chromium(III) tetraphosphate (P21/c, #14) by r2SCAN+U -> mean atoms-in-molecules (AIM) charge on Cr 2.03 e, mean atoms-in-molecules (AIM) charge on P 3.90 e, mean atoms-in-molecules (AIM) charge on O -1.51 e
Sr2Ni3PtSn4 (P-4m2, #115) by DFT (r2SCAN) -> mean atoms-in-molecules (AIM) charge on Sr 1.39 e, mean atoms-in-molecules (AIM) charge on Ni -0.54 e, mean atoms-in-molecules (AIM) charge on Pt -1.22 e, mean atoms-in-molecules (AIM) charge on Sn 0.01 e
Ca2NiIr3As4 (P-4m2, #115) by DFT (r2SCAN) -> mean atoms-in-molecules (AIM) charge on Ca 1.43 e, mean atoms-in-molecules (AIM) charge on Ni 0.07 e, mean atoms-in-molecules (AIM) charge on Ir -0.79 e, mean atoms-in-molecules (AIM) charge on As -0.14 e
Yb4(AsO2)2(AsO3)(AsO4) (P1, #1) by DFT (r2SCAN) -> mean atoms-in-molecules (AIM) charge on Yb 1.95 e, mean atoms-in-molecules (AIM) charge on As 1.63 e, mean atoms-in-molecules (AIM) charge on O -1.30 e
LiHg3 (P63/mmc) by DFT (r2SCAN) -> mean atoms-in-molecules (AIM) charge on Li 0.89 e, mean atoms-in-molecules (AIM) charge on Hg -0.30 e
Cu2MgSnTe4 (I-4, #82) by r2SCAN+rVV10 -> mean atoms-in-molecules (AIM) charge on Cu 0.22 e, mean atoms-in-molecules (AIM) charge on Mg 1.59 e, mean atoms-in-molecules (AIM) charge on Sn 0.77 e, mean atoms-in-molecules (AIM) charge on Te -0.70 e
MgNiCu2 (P4/mmm, #123) by DFT (r2SCAN) -> mean atoms-in-molecules (AIM) charge on Mg 1.58 e, mean atoms-in-molecules (AIM) charge on Ni -0.61 e, mean atoms-in-molecules (AIM) charge on Cu -0.49 e
Ni3PtAl4 (R3) by DFT (r2SCAN) -> mean atoms-in-molecules (AIM) charge on Ni -1.57 e, mean atoms-in-molecules (AIM) charge on Pt -3.08 e, mean atoms-in-molecules (AIM) charge on Al 1.95 e
La2Ni4IrSb3 (P-4m2, #115) by DFT (r2SCAN) -> mean atoms-in-molecules (AIM) charge on La 1.56 e, mean atoms-in-molecules (AIM) charge on Ni -0.30 e, mean atoms-in-molecules (AIM) charge on Ir -0.91 e, mean atoms-in-molecules (AIM) charge on Sb -0.34 e
LaCo2Zn2 (C2/m) by DFT (r2SCAN) -> mean atoms-in-molecules (AIM) charge on La 1.41 e, mean atoms-in-molecules (AIM) charge on Co -0.51 e, mean atoms-in-molecules (AIM) charge on Zn -0.19 e
Zr2MoPd (P4/mmm) by DFT (r2SCAN) -> mean atoms-in-molecules (AIM) charge on Zr 1.27 e, mean atoms-in-molecules (AIM) charge on Mo -1.17 e, mean atoms-in-molecules (AIM) charge on Pd -1.38 e
YGe (Pnma, #62) by DFT (r2SCAN) -> mean atoms-in-molecules (AIM) charge on Y 1.52 e, mean atoms-in-molecules (AIM) charge on Ge -1.52 e
Cr2TiS4 (Cm, #8) by DFT (r2SCAN) -> mean atoms-in-molecules (AIM) charge on Cr 1.31 e, mean atoms-in-molecules (AIM) charge on Ti 1.71 e, mean atoms-in-molecules (AIM) charge on S -1.08 e
PaUO4 (I41/amd, #141) by r2SCAN+U -> mean atoms-in-molecules (AIM) charge on Pa 2.87 e, mean atoms-in-molecules (AIM) charge on U 2.40 e, mean atoms-in-molecules (AIM) charge on O -1.32 e
ThVO4Cl (C2/m) by DFT (r2SCAN) -> mean atoms-in-molecules (AIM) charge on Th 2.85 e, mean atoms-in-molecules (AIM) charge on V 2.30 e, mean atoms-in-molecules (AIM) charge on O -1.11 e, mean atoms-in-molecules (AIM) charge on Cl -0.71 e
Hf3Ga (Cmcm, #63) by DFT (r2SCAN) -> mean atoms-in-molecules (AIM) charge on Hf 0.53 e, mean atoms-in-molecules (AIM) charge on Ga -1.60 e
BaSrPt2As2 (P-3m1, #164) by r2SCAN+rVV10 -> mean atoms-in-molecules (AIM) charge on Ba 1.33 e, mean atoms-in-molecules (AIM) charge on Sr 1.45 e, mean atoms-in-molecules (AIM) charge on Pt -0.90 e, mean atoms-in-molecules (AIM) charge on As -0.49 e
HfZrCuZn (F-43m, #216) by DFT (r2SCAN) -> mean atoms-in-molecules (AIM) charge on Hf 1.17 e, mean atoms-in-molecules (AIM) charge on Zr 1.20 e, mean atoms-in-molecules (AIM) charge on Cu -1.22 e, mean atoms-in-molecules (AIM) charge on Zn -1.15 e
La8Ag2Al (C2/m, #12) by DFT (r2SCAN) -> mean atoms-in-molecules (AIM) charge on La 0.68 e, mean atoms-in-molecules (AIM) charge on Ag -1.81 e, mean atoms-in-molecules (AIM) charge on Al -1.82 e
La2HfN2Te2 (I4/mmm, #139) by DFT (r2SCAN) -> mean atoms-in-molecules (AIM) charge on La 1.81 e, mean atoms-in-molecules (AIM) charge on Hf 2.24 e, mean atoms-in-molecules (AIM) charge on N -1.80 e, mean atoms-in-molecules (AIM) charge on Te -1.13 e
La8Au2Ga (C2/m, #12) by DFT (r2SCAN) -> mean atoms-in-molecules (AIM) charge on La 0.77 e, mean atoms-in-molecules (AIM) charge on Au -2.13 e, mean atoms-in-molecules (AIM) charge on Ga -1.87 e
V3MnFe (C2/m) by DFT (r2SCAN) -> mean atoms-in-molecules (AIM) charge on V 0.56 e, mean atoms-in-molecules (AIM) charge on Mn -0.81 e, mean atoms-in-molecules (AIM) charge on Fe -0.86 e
AgAuTeS3 (P21/m, #11) by DFT (r2SCAN) -> mean atoms-in-molecules (AIM) charge on Ag 0.36 e, mean atoms-in-molecules (AIM) charge on Au 0.42 e, mean atoms-in-molecules (AIM) charge on Te 0.69 e, mean atoms-in-molecules (AIM) charge on S -0.49 e
Ba2Mo3As3 (P-6m2, #187) by DFT (r2SCAN) -> mean atoms-in-molecules (AIM) charge on Ba 1.25 e, mean atoms-in-molecules (AIM) charge on Mo 0.49 e, mean atoms-in-molecules (AIM) charge on As -1.32 e
MgTiNiZn (F-43m, #216) by DFT (r2SCAN) -> mean atoms-in-molecules (AIM) charge on Mg 1.57 e, mean atoms-in-molecules (AIM) charge on Ti 1.21 e, mean atoms-in-molecules (AIM) charge on Ni -1.65 e, mean atoms-in-molecules (AIM) charge on Zn -1.12 e
C10H14CuN2O6Se (P-1, #2) by r2SCAN+rVV10 -> mean atoms-in-molecules (AIM) charge on N -1.32 e, mean atoms-in-molecules (AIM) charge on H 0.34 e, mean atoms-in-molecules (AIM) charge on Cu 1.19 e, mean atoms-in-molecules (AIM) charge on C 0.19 e, mean atoms-in-molecules (AIM) charge on O -1.21 e, mean atoms-in-molecules (AIM) charge on Se 2.02 e
RhPt6Ag (P4/mmm, #123) by DFT (r2SCAN) -> mean atoms-in-molecules (AIM) charge on Rh 0.36 e, mean atoms-in-molecules (AIM) charge on Pt -0.11 e, mean atoms-in-molecules (AIM) charge on Ag 0.31 e
Mn5SiC (Cmcm) by DFT (r2SCAN) -> mean atoms-in-molecules (AIM) charge on Mn 0.42 e, mean atoms-in-molecules (AIM) charge on Si -0.66 e, mean atoms-in-molecules (AIM) charge on C -1.45 e
ScHf2Zn (I4/mmm, #139) by DFT (r2SCAN) -> mean atoms-in-molecules (AIM) charge on Sc 1.37 e, mean atoms-in-molecules (AIM) charge on Hf -0.06 e, mean atoms-in-molecules (AIM) charge on Zn -1.24 e
Y6Sb3As2Se (C2/m) by r2SCAN+rVV10 -> mean atoms-in-molecules (AIM) charge on Y 1.76 e, mean atoms-in-molecules (AIM) charge on Sb -1.76 e, mean atoms-in-molecules (AIM) charge on As -1.90 e, mean atoms-in-molecules (AIM) charge on Se -1.51 e
LaGaSi (I41md, #109) by DFT (r2SCAN) -> mean atoms-in-molecules (AIM) charge on La 1.41 e, mean atoms-in-molecules (AIM) charge on Ga -0.52 e, mean atoms-in-molecules (AIM) charge on Si -0.89 e
Ta2VRu (P4/mmm, #123) by DFT (r2SCAN) -> mean atoms-in-molecules (AIM) charge on Ta 0.57 e, mean atoms-in-molecules (AIM) charge on V 0.40 e, mean atoms-in-molecules (AIM) charge on Ru -1.54 e